Calculated properties

formula & space group & theory & conventional cell volume (Z = 2) [Å³] & volume per atom [Å³] \\
\hline
Zr$_2$HfCN$_2$ & I4mm, No. 107 & DFT (PBE) & 147.6 & 12.30 \\